{"compound": "Ba2LaTaO6", "space_group": "R-3", "system": "-2% biaxial strain in the (0001) plane", "method": "HSEsol", "calculated smallest direct gap [eV]": 5.185}
{"compound": "Cs₆PbF₈", "space_group": "R3̄", "method": "hybrid DFT (HSE06)", "calculated least direct gap [eV]": 6.21, "calculated band gap with spin-orbit coupling [eV]": 5.72, "calculated least direct gap with spin-orbit coupling [eV]": 5.73}
{"compound": "Ta₃GaSi", "space_group": "Cmmm", "method": "DFT (r2SCAN)", "interband ε2 (0.5 eV)": 66, "interband ε2 (0.75 eV)": 43, "interband ε2 (1 eV)": 39, "interband ε2 (1.25 eV)": 30, "interband ε2 (1.5 eV)": 26, "interband ε2 (2 eV)": 20}
{"compound": "orthorhombic RuSb₂(110)/hexagonal MoSe₂(0001) interface, fit 2", "method": "r2SCAN+rVV10 with HSE06 band edges", "valence offset (film less substrate) [eV]": 0.377, "conduction offset (film less substrate) [eV]": -0.503}
{"compound": "Ag₂CdSiSSe₃", "space_group": "Cm", "system": "-1% biaxial strain in the (001) plane", "method": "DFT (r2SCAN)", "energy relative to the unstrained cell [meV/atom]": 0.850, "mean in-plane stress, positive in tension [GPa]": -0.551}
{"compound": "InAl4P3Sb2", "space_group": "R3m", "system": "(11-20) surface, 4.1 Å film", "method": "DFT-PBEsol", "surface energy [J/m²]": 0.55}
{"compound": "Na₂MnUSe₄", "space_group": "P2/m", "method": "DFT (r2SCAN)", "electron density of states mass [m_e]": 3.3, "effective density of conduction states at 300 K [per cm³]": 1.5e+20, "distance to the next conduction band of its spin [eV]": 0.20, "distance to the conduction bottom of the other spin [eV]": 0.79, "hole mass [m_e]": 1.9, "hole density of states mass [m_e]": 4.9}
{"compound": "Cu₂As deposited on Ge(111)", "method": "DFT (r2SCAN)", "interface energy [J/m²]": 0.12}